Calculated properties

Calculations on hexagonal TaTi5 in P-62m, hexagonal with PET-OMAD-S (machine-learned potential) yield a unit cell volume of 101.4 Å³ and a number of formula units Z of 1.

Calculations on monoclinic BBaNO in P21/c, monoclinic with DFT-HSE06 yield a conventional cell volume (48 atoms) of 715.2 Å³.

Calculations on tetragonal AuMg2Pt9 in P4/mmm, tetragonal with DFT-r2SCAN yield a unit cell volume of 184.4 Å³ and a number of formula units Z of 1.

With DFT-PBEsol, we obtain for rhombohedral K4P2Zn in R-3m, rhombohedral a volume of the unit cell (hexagonal axes) of 699.4 Å³ and a number of atoms in the cell of 21.

With MS0, we obtain for rhombohedral CLi2N2 in R-3m, rhombohedral a cell volume (hexagonal axes, 15 atoms) of 154.8 Å³.

Calculations on cubic Cu2Si in Fm-3m, cubic with DFT-r2SCAN yield a cell volume V of 164.6 Å³ and a number of formula units Z of 4.

With PET-OMAD-S (machine-learned potential), we obtain for hexagonal BaSe in P63/mmc, hexagonal a volume of the unit cell (Z = 2) of 139.6 Å³.

Calculations on tetragonal NbO4Y in P-4m2, tetragonal with SevenNet-0 (machine-learned potential) yield a unit-cell volume (6 atoms) of 69.98 Å³ and a volume per atom of 11.66 Å³.

Calculations on orthorhombic Al3As2P in Imm2, orthorhombic with GFN1-xTB (tight binding) yield a volume of the conventional unit cell of 258.1 Å³, a number of atoms in the cell of 12 and a volume per atom of 21.51 Å³.

Calculations on Ba2MnAuTe2F3 in P-3m1 with r2SCAN+rVV10 yield a volume of the unit cell of 455.6 Å³, a number of atoms in the cell of 18 and a volume per atom of 25.31 Å³.

Calculations on monoclinic Al4As3InNP in Cm, monoclinic with DFT-r2SCAN yield a unit-cell volume (20 atoms) of 409.4 Å³ and a volume per atom of 20.47 Å³.

Calculations on triclinic BeHgTe5Zn3 in P1, triclinic with DFT-PBEsol yield a unit cell volume of 277.6 Å³ and a number of atoms in the cell of 10.

Calculations on cubic CoFeMnNi in F-43m, cubic with DFT-PBE yield a volume of the conventional unit cell (16 atoms) of 190.2 Å³.

Calculations on orthorhombic MnO4W in Cmmm, orthorhombic with DFT-PBEsol yield a volume of the conventional unit cell of 127.9 Å³, a number of atoms in the cell of 12 and a volume per atom of 10.66 Å³.

With DFT-r2SCAN, we obtain for tetragonal B4DyFe in P4/mmm, tetragonal a cell volume V (Z = 1) of 60.48 Å³.

With MACE-MPA-0 (machine-learned potential), we obtain for AgAu in P4/nmm a unit cell volume of 71.96 Å³ and a number of formula units Z of 2.